When Ba2CoNaN (P4/mmm) is calculated with HSE06, the cell volume per atom is 25.0 Å^3/atom.
We ran r2SCAN+rVV10 on BCsS3Tl2 (P21/m) and found that its cell volume per atom is 27.5 Å^3/atom.
We ran rev-vdW-DF2 on 1T-ZrTe2 (P-3m1) and found that its cell volume per atom is 29.8 Å^3/atom.
We ran r2SCAN on CrP4 (C2/c) and found that its cell volume per atom is 15.7 Å^3/atom.
We ran r2SCAN on Fr(NH3)NH2 (Pnma) and found that its cell volume per atom is 12.5 Å^3/atom.
When La2Te3 (dilanthanum tritelluride) (I-42d) (NM calculation) is calculated with r2SCAN+rVV10, the cell volume per atom is 33.8 Å^3/atom.
When ScAsRu2O6 (C2/m) is calculated with PBEsol, the cell volume per atom is 10.9 Å^3/atom.
When Ba2S6SnTi (R-3) is calculated with PBEsol, the cell volume per atom is 23.2 Å^3/atom.
When BaF5Pd (Immm) (biaxial ε∥ = +0.5%, (001) plane) is calculated with MACE-MPA-0 (machine-learned potential), the cell volume per atom is 20.0 Å^3/atom.
We ran LDA on AlW3 (Pm-3n) and found that its cell volume per atom is 14.9 Å^3/atom.
When Ge2Sc7Te2 (Imm2) (NM calculation) is calculated with r2SCAN, the cell volume per atom is 22.4 Å^3/atom.
We ran r2SCAN+U on As2CuFe2H2O10 (P-1) and found that its cell volume per atom is 11.0 Å^3/atom.
We ran r2SCAN on CuSb2 (Pnnm) and found that its cell volume per atom is 23.1 Å^3/atom.
When N2Ta3 (I4/mmm) is calculated with r2SCAN, the cell volume per atom is 12.2 Å^3/atom.
We ran BEEF-vdW on CdPd2 (C2/m) and found that its cell volume per atom is 17.3 Å^3/atom.
We ran r2SCAN+U+rVV10 on KMgFe2Cl8 (C2/m) and found that its cell volume per atom is 26.1 Å^3/atom.
When MoNbW4 (P3m1) is calculated with PET-OMat-S (machine-learned potential), the cell volume per atom is 16.4 Å^3/atom.
When CuLu3MgRh3Zn (Pm) is calculated with PBEsol, the cell volume per atom is 17.8 Å^3/atom.
We ran r2SCAN on AuGe2Sr2 (C2/m) and found that its cell volume per atom is 26.6 Å^3/atom.
We ran r2SCAN on Ba2EuNpO6 (P21/c) and found that its cell volume per atom is 16.9 Å^3/atom.
When Au2Ga2In (P63/mmc) (+3% axial strain in the [0001] direction) is calculated with PBEsol, the cell volume per atom is 20.1 Å^3/atom.
When N3TaW2 (P63mc) is calculated with PBEsol, the cell volume per atom is 12.0 Å^3/atom.
We ran SevenNet-l3i5+D3(BJ) (machine-learned potential) on AlGaHgSeTe3 (P1) and found that its cell volume per atom is 30.2 Å^3/atom.
When CSc6 (P-31m) is calculated with HSE06, the cell volume per atom is 22.4 Å^3/atom.